First-principles data

[isotropic Eliashberg theory in r2SCAN] Mn2MoSi [Fm-3m, #225]: isotropic Eliashberg Tc (r2SCAN) = 0.0 K